Computed values

r²SCAN predicts that the (21-34) surface plane of calcium molybdenum oxide (Ca3MoO6) [R-3] has a surface ionization energy of 4.6 eV.
r²SCAN predicts that the (10-10) surface of MgZn4Se5 [P3m1] (ending in Zn5Se5 over Mg2Zn3Se5, from the bulk band edges) has a surface ionization energy of 6.2 eV.
HSE predicts that the (001) surface of SnGe2Si [I-42d] (ending in half a plane of Ge over SnSi, from the bulk band edges) has a surface ionization energy of 4.7 eV.
HSE gives a two-dimensional crystal of neptunyl fluoride (NpO2F2) (bilayer, parallel stacking, O over O) an ionization potential of 9.6 eV.
r²SCAN gives the (100) surface of BeCdSi2As4 [I-4] a surface ionization energy of 5.0 eV.
LDA gives a two-dimensional crystal of SnGeSe4 [P2/m] (1 ML) a surface ionization energy of 5.8 eV.
GGA-PBEsol predicts that the (010) surface plane of HgCd4SeTe4 [Cm] (t_film = 9.1 Å) has a surface ionization energy of 5.3 eV.
HSE predicts that the (110) surface of NH4LiSO4 [Pna21] (ending in O over 2 H, from the bulk band edges) has a surface ionization energy of 7.7 eV.
HSE predicts that the (100) surface plane of CaHOF [Pmn2_1] (t_film = 10.6 Å) has a surface ionization energy of 7.0 eV.
r²SCAN predicts that the (110) surface plane of Ga2MgSiAs4 [I-42m] (outermost layer As, subsurface 2 Ga, from the bulk band edges) has a surface ionization energy of 5.4 eV.
r²SCAN gives the (001) surface plane of potassium aluminum niobium oxide (KAl2NbO6) [C2/c] (t_film = 11.3 Å) a surface ionization energy of 6.0 eV.
r2SCAN+rVV10 gives the (10-1) surface of CsAgZrTe2S [P21/m] a surface ionization energy of 2.0 eV.
r²SCAN predicts that the (100) surface plane of yttrium tin fluoride (YSnF7) [P2_1/c] (outermost layer F, subsurface F, from the bulk band edges) has a surface ionization energy of 11.1 eV.
r2SCAN-L gives the (010) surface of Ga2NP [Cm] (8.8 Å film) a surface ionization energy of 5.0 eV.
r²SCAN predicts that the (10-10) surface plane of α-Al4SiC4 (outermost layer Al3C2, subsurface Al2Si2C4, from the bulk band edges) has a surface ionization energy of 4.6 eV.
HSE gives the (130) surface of HfS3 [Cmcm] (ending in S over S (out of HfS), Hf (out of HfS), S and S, from the bulk band edges) a surface ionization energy of 6.2 eV.
r²SCAN gives the (100) surface plane of Heusler SnTiRu2 [Fm-3m] (outermost layer half a layer of Ru, subsurface TiSn, from the bulk band edges) a surface ionization energy of 3.1 eV.
r2SCAN+rVV10 gives the (011) surface of SrSn4Te5 [Immm] (ending in half a plane of Te over Sn, Te, Sn, Te and Sr, from the bulk band edges) a surface ionization energy of 4.5 eV.
HSE gives the (210) surface plane of bismuth pentafluoride (BiF5) [I4/m] (outermost layer 2 F (out of BiF5), subsurface BiF3 (out of BiF5) and BiF5, from the bulk band edges) a surface ionization energy of 12.2 eV.
HSE gives the (10-11) surface plane of calcium indium arsenide (CaIn2As2) [R-3m] (outermost layer half a layer of Ca, subsurface As, from the bulk band edges) a surface ionization energy of 3.1 eV.
r2SCAN+rVV10 predicts that the (010) surface plane of rubidium perrhenate (RbReO4) [Pbcn] has a surface ionization energy of 7.8 eV.
HSE predicts that the (10-1) surface plane of lithium barium tantalum nitride (Li3Ba2TaN4) [C2/c] (outermost layer Ba, subsurface N, from the bulk band edges) has a surface ionization energy of 2.3 eV.
HSE predicts that the (001) surface plane of double perovskite strontium copper tungstate (outermost layer O, subsurface 2 Sr, from the bulk band edges) has a surface ionization energy of 5.3 eV.
r2SCAN+rVV10 gives the (111) surface of Ba2AuBi [Fm-3m] a surface ionization energy of 2.9 eV.
HSE predicts that the (001) surface plane of lead selenide (PbSe3) [P2_1/m] (outermost layer Se, subsurface Pb, from the bulk band edges) has a surface ionization energy of 5.0 eV.
r²SCAN gives the (01-15) surface plane of magnesium zinc oxide (Mg3ZnO4) [R-3m] (outermost layer half a layer of Zn, subsurface O, from the bulk band edges) a surface ionization energy of 5.3 eV.
r²SCAN predicts that the (20-1) surface of Ba2RuO2Se2 [C2/m] (ending in Ba over O, from the bulk band edges) has a surface ionization energy of 3.1 eV.
HSE gives the (001) surface plane of magnesium tin oxide (MgSn2O3) [Pnma] (outermost layer O, subsurface Sn, from the bulk band edges) a surface ionization energy of 5.0 eV.
HSE gives the (20-3) surface of PtSi3P2 [P1] (ending in SiP over PtSi2P, from the bulk band edges) a surface ionization energy of 5.3 eV.
r²SCAN predicts that the (001) surface plane of ZnCdGe2P4 [I-4] (outermost layer half a layer of P, subsurface CdGe, from the bulk band edges) has a surface ionization energy of 5.5 eV.
PBEsol+U+D3(BJ) predicts that the (100) surface plane of α-sodium monouranate (t_film = 8.5 Å) has a surface ionization energy of 5.9 eV.
HSE predicts that the (11-20) surface of Cu3NbSeS3 [R3m] (ending in half a plane of Cu2S2 over CuNbSeS, from the bulk band edges) has a surface ionization energy of 5.5 eV.